Computed values

When Nb4WCN4 [P-6m2] is calculated with HSE, the conventional cell volume (Z = 1) is 106.4 Å³.
We ran r2SCAN+rVV10 on Zr2PtSb4 [P2_1/m] and found that its conventional cell volume (28 atoms) is 636.2 Å³ and its volume per atom is 22.72 Å³.
We ran GGA-PBEsol on LaHfNbO6 [P-31c] and found that its conventional cell volume is 253.5 Å³ and its number of atoms in the cell is 18.
We ran MACE-MPA-0 (machine-learned potential) on Ga4AlSb5 [Imm2] and found that its conventional cell volume is 596.4 Å³ and its number of formula units Z is 2.
When YScMg6 [P4/mmm] is calculated with r²SCAN, the conventional cell volume (8 atoms) is 192.3 Å³.
When LiAl2Se3I [Cm] is calculated with GGA-PBEsol, the conventional cell volume (Z = 2) is 366.8 Å³.
When Sn2CdHgSe4 [Pm] is calculated with rev-vdW-DF2 (remark: doubtful: two programs disagree under rev-vdW-DF2), the conventional cell volume (8 atoms) is 244.4 Å³.
When Ir4Au5Ni [P4/mmm] is calculated with GGA-PBEsol, the conventional cell volume is 150.6 Å³, the number of atoms in the cell is 10 and the volume per atom is 15.06 Å³.
We ran r2SCAN+rVV10 on BaYCuS3 [Cmcm] and found that its conventional cell volume (24 atoms) is 547.0 Å³ and its volume per atom is 22.79 Å³.
We ran r²SCAN on Rb2NaDyF6 [Fm-3m] and found that its conventional cell volume (Z = 4) is 688.0 Å³.
When post-perovskite calcium iridate is calculated with GGA-PBEsol, the conventional cell volume is 222.6 Å³ and the number of atoms in the cell is 20.
When Li3Cu5O4 [C2] is calculated with r²SCAN, the conventional cell volume (Z = 2) is 298.7 Å³ and the volume per atom is 12.45 Å³.
We ran r²SCAN on YCoNi3Sn6 [Cm] and found that its conventional cell volume (22 atoms) is 423.2 Å³ and its volume per atom is 19.24 Å³.
We ran r²SCAN on SrMgPtGe2 [I-4m2] and found that its conventional cell volume is 204.8 Å³ and its number of atoms in the cell is 10.
When LiAl(CO3)2·10H2O [P-1] is calculated with r2SCAN+rVV10, the conventional cell volume (40 atoms) is 299.2 Å³ and the volume per atom is 7.480 Å³.
We ran r2SCAN+rVV10 on Y6As2Te3S [C2/m] and found that its conventional cell volume is 624.7 Å³ and its number of atoms in the cell is 24.